First-principles data

Formula  Case  Functional  Remark  Result
hydrogenated amorphous silicon, with 10% H  B-for-Si substitution (B(Si))  hybrid DFT (HSE06)  this method failed its lab check in oxides; a learned potential made the glass; the carrier often lies away from the defect  std. dev. of the 0/-1 charge transition level (above VBM, over sites) 0.11 eV
amorphous O-La-Hf (18.2 at.% La and 18.2 at.% Hf, balance O)  Ge-for-Hf substitution (Ge(Hf))  hybrid DFT (HSE06)  this method failed its lab check; a learned potential made the glass  std. dev. of the +1/0 charge transition level (above VBM, over sites) 0.18 eV; std. dev. of the 0/-1 charge transition level (above VBM, over sites) 0.24 eV; std. dev. of the -1/-2 charge transition level (above VBM, over sites) 0.43 eV; std. dev. of the 0/-2 charge transition level (above VBM, over sites) 0.27 eV
amorphous Al2SiO5  Zn on Al's site  hybrid DFT (HSE06)  this method failed its lab check; a learned potential made the glass; HSE06 spreads holes too much in silica; the carrier often lies away from the defect  std. dev. of the 0/-1 charge transition level (above VBM, over sites) 0.33 eV
amorphous O-Zn-Sn (20 at.% Zn and 20 at.% Sn, balance O)  P-for-Sn substitution (P(Sn))  hybrid DFT (HSE06)  this method failed its lab check; a learned potential made the glass; often metastable; the carrier often lies away from the defect  std. dev. of the +1/-1 charge transition level (above VBM, over sites) 0.20 eV
amorphous O-In (40 at.% In, balance O)  Mo-for-In substitution (Mo(In))  hybrid DFT (HSE06)  this method failed its lab check; a learned potential made the glass; often metastable  std. dev. of the +2/+1 charge transition level (above VBM, over sites) 0.23 eV
amorphous HfAl2O5  In on Hf's site  hybrid DFT (HSE06)  this method failed its lab check; a learned potential made the glass  std. dev. of the 0/-1 charge transition level (above VBM, over sites) 0.34 eV; std. dev. of the -1/-2 charge transition level (above VBM, over sites) 0.45 eV
amorphous Si4O5N2  C on O's site  hybrid DFT (HSE06)  this method failed its lab check in oxides; a learned potential made the glass; HSE06 spreads holes too much in silica  std. dev. of the +2/+1 charge transition level (above VBM, over sites) 0.68 eV; std. dev. of the +1/0 charge transition level (above VBM, over sites) 0.91 eV; std. dev. of the 0/-1 charge transition level (above VBM, over sites) 0.87 eV; std. dev. of the -1/-2 charge transition level (above VBM, over sites) 0.58 eV; std. dev. of the +1/-1 charge transition level (above VBM, over sites) 0.76 eV
amorphous O-Hf-Si-N (18.2 at.% Hf, 18.2 at.% Si and 18.2 at.% N, balance O)  Hf on the Si site (Hf(Si))  hybrid DFT (HSE06)  this method failed its lab check in oxides; a learned potential made the glass; the carrier often lies away from the defect  std. dev. of the +1/0 charge transition level (above VBM, over sites) 0.18 eV; std. dev. of the 0/-1 charge transition level (above VBM, over sites) 0.29 eV